r²SCAN+rVV10 predicts that BaAgAuGeS4 (space group C2) has a Cv(50 K) of 76.0 J/(mol K), a Cv(100 K) of 124.0 J/(mol K), a Cv(200 K) of 168.8 J/(mol K), a Cv(298 K) of 184.0 J/(mol K), a Cv(600 K) of 195.2 J/(mol K) and a Cv(1000 K) of 197.6 J/(mol K).

r²SCAN predicts that Ca₃CuAl₃Si₂ (space group P6̄2m) has an E_above_hull of 15 meV per atom, an E_coh of 3.81 eV atom⁻¹, a total DOS at the Fermi energy of 0.22 per eV per atom, a bare linear specific-heat coefficient γb of 4.59 mJ/(mol K²) and a ρ_calc of 2.98 g/cc.

r²SCAN predicts that V₁₂AuGe₃ (space group Pmmm) has an E_above_hull of 7 meV per atom, an E_coh of 4.76 eV atom⁻¹, a total DOS at the Fermi energy of 0.94 per eV per atom, a bare linear specific-heat coefficient γb of 35.4 mJ/(mol K²), a ρ_calc of 7.78 g/cc and a spin-orbit-corrected formation energy per atom of -0.323 eV atom⁻¹.

PBEsol+DMFT predicts that SrIrCoB₂ (space group I4̄m2) has an electronic specific heat coefficient of 2.645 mJ/(mol K²).

r²SCAN gives Mg₅ZnGa (space group P4/mmm) an E_above_hull of 101 meV per atom, an E_coh of 1.84 eV atom⁻¹, a total DOS at the Fermi energy of 0.35 per eV per atom, a bare linear specific-heat coefficient γb of 5.81 mJ/(mol K²) and a ρ_calc of 2.90 g/cc.

PBEsol+DMFT predicts that Cr3Si (space group Fm-3m) (-1.6% uniaxial strain along [001]) has an electronic specific heat coefficient of 16.048 mJ/(mol K²).

r²SCAN gives ZnSiP (space group C2/m) a S_vib at 50 K of 8.7 J/(mol K), a S_vib at 100 K of 25.5 J/(mol K), a S_vib at 200 K of 56.1 J/(mol K), a S_vib at 298 K of 80.1 J/(mol K), a S_vib at 600 K of 128.4 J/(mol K) and a S_vib at 1000 K of 165.6 J/(mol K).

r²SCAN gives α-Zn₂V₂O₇ (space group C2/c) a Cv(50 K) of 40 J/(mol K), a Cv(100 K) of 95 J/(mol K), a Cv(200 K) of 166 J/(mol K), a Cv(298 K) of 204 J/(mol K), a Cv(600 K) of 250 J/(mol K) and a Cv(1000 K) of 264 J/(mol K).

PBEsol+DMFT gives MnNi₃S₄ (space group P4̄3m) (biaxially strained by -0.75% in the (110) plane) an electronic specific heat coefficient of 9.728 mJ/(mol K²).

r²SCAN predicts that Pd4AgBi (space group C2/m) has an E_above_hull of 38 meV per atom, an E_coh of 3.75 eV atom⁻¹, a total DOS at the Fermi energy of 0.39 per eV per atom, a bare linear specific-heat coefficient γb of 5.52 mJ/(mol K²), a ρ_calc of 12.22 g/cc and a spin-orbit-corrected formation energy per atom of -0.116 eV atom⁻¹.

PBEsol+DMFT predicts that La5RuSe4 (space group I4/m) has an electronic specific heat coefficient of 23.12 mJ/(mol K²).

PBEsol+DMFT gives CoZn6Pd (space group P4/mmm) (at 5 GPa) an electronic specific heat coefficient of 11.456 mJ/(mol K²).

PET-OMAD-S (machine-learned potential) gives CoBi (space group P6₃/mmc) a min. optical phonon freq. at Γ (imag. as negative) of 108.2 1/cm, a mean linear expansion coefficient α at room temperature of 12.82 10⁻⁶/K, a linear thermal expansivity normal to the c-axis at room temperature of 18.98 10⁻⁶/K, a linear thermal expansion coefficient parallel to the c axis at room temperature of 0.501 10⁻⁶/K, a Grüneisen γ(300 K) of 1.994 and a heat capacity at constant pressure (300 K) of 49.00 J/(mol K).

r²SCAN+rVV10 gives amorphous Ti-Hf-Ge-O (cation ratio Ti:Hf:Ge = 58:37:5) (remark: a learned potential made the glass) a phonon contribution to the entropy at room temperature of 2.20 k_B per atom and a phonon zero-point energy of 72.8 meV per atom.

PBEsol+DMFT gives CrFe2Si (space group I4/mmm) an electronic specific heat coefficient of 39.932 mJ/(mol K²).

r²SCAN predicts that Fe₁₃Pt₃ (space group Amm2) has an E_above_hull of 33 meV per atom, an E_coh of 4.99 eV atom⁻¹, a total DOS at the Fermi energy of 0.53 per eV per atom, a bare linear specific-heat coefficient γb of 19.8 mJ/(mol K²), a ρ_calc of 10.76 g/cc and a spin-orbit-corrected formation energy per atom of -0.137 eV atom⁻¹.

PBEsol+DMFT predicts that RuIr₅ (space group Cmmm) (biaxially strained by +2% in the (001) plane) has an electronic specific heat coefficient of 13.536 mJ/(mol K²).

r²SCAN+U gives MnTaO₄ (space group C2/m) a Cv(50 K) of 15.6 J/(mol K), a Cv(100 K) of 45.0 J/(mol K), a Cv(200 K) of 89.4 J/(mol K), a Cv(298 K) of 112.2 J/(mol K), a Cv(600 K) of 137.4 J/(mol K) and a Cv(1000 K) of 145.2 J/(mol K).

r²SCAN gives Ag₂CdGeS₄ (space group Pna2₁) a Cv(50 K) of 72.0 J/(mol K), a Cv(100 K) of 120.0 J/(mol K), a Cv(200 K) of 167.2 J/(mol K), a Cv(298 K) of 183.2 J/(mol K), a Cv(600 K) of 195.2 J/(mol K) and a Cv(1000 K) of 197.6 J/(mol K).

r²SCAN predicts that Nb₂VFe₃ (space group R3̄m) has an E_above_hull of 0.0 meV per atom, an E_coh of 5.34 eV atom⁻¹, a total DOS at the Fermi energy of 0.62 per eV per atom, a bare linear specific-heat coefficient γb of 8.70 mJ/(mol K²) and a ρ_calc of 8.07 g/cc.

r²SCAN predicts that Ba₃MgGe₂ (space group Ibam) has a Cv(50 K) of 79.8 J/(mol K), a Cv(100 K) of 121.8 J/(mol K), a Cv(200 K) of 141.6 J/(mol K), a Cv(298 K) of 145.8 J/(mol K), a Cv(600 K) of 148.8 J/(mol K) and a Cv(1000 K) of 149.4 J/(mol K).

r²SCAN, harmonic gives Ag2Zn2ThSiO4(AsO4)2 (space group I41/acd) an upper edge divided by lower edge of the lowest-frequency gap in the r2SCAN phonon spectrum (set to 1 without a gap) of 1.08, a vibrational zero-point energy at the r²SCAN level of 66.9 meV per atom and a r2SCAN vibrational entropy at 298 K of 444 J/(mol K).

r²SCAN predicts that HfTiNbAu (space group P4mm) has an E_above_hull of 66 meV per atom, an E_coh of 5.50 eV atom⁻¹, a total DOS at the Fermi energy of 0.96 per eV per atom, a bare linear specific-heat coefficient γb of 9.08 mJ/(mol K²), a ρ_calc of 11.73 g/cc and a spin-orbit-corrected formation energy per atom of -0.296 eV atom⁻¹.

PBEsol+DMFT gives Ti₄CoAg (space group P4/mmm) an electronic specific heat coefficient of 15.342 mJ/(mol K²).